First-principles data

We ran r²SCAN on the (213̄1) Mn₃VNb₂ surface (space group R3̄m) and found that its vacuum work function is 3.89 eV.
We ran r²SCAN on the (010) Al₂Au₄La₃ surface (space group C2/m) (Al2Au4La3 termination above Al2Au4La3) and found that its vacuum work function is 3.61 eV.